First-principles data

When cubic Pt<sub>4</sub>C (platinum carbide) (Pm-3m, cubic) is calculated with PET-OMat-S (machine-learned potential), the volume of the unit cell is 72.03 Å³ and the number of formula units Z is 1.